Within PET-MAD-S 1.6 (machine-learned potential), PbBeZn2Te4 (space group P3m1) is found to have a unit cell volume of 244.7 Å³ and a number of atoms in the cell of 8.

Within DFT-PBEsol, MgFeRhPt (space group F-43m) is found to have a unit cell volume (Z = 4) of 224.0 Å³ and a volume per atom of 14.00 Å³.